Crystal & Symmetry & System & Functional & Formation energy of H_i⁺ at the VBM [eV] \\
\hline
AgCd$_2$GaSe$_2$S$_2$ & Cm & hydrogen interstitial defect (H$_{\mathrm{i}}$) & r2SCAN+rVV10, against HSE06's band edges & 0.31 \\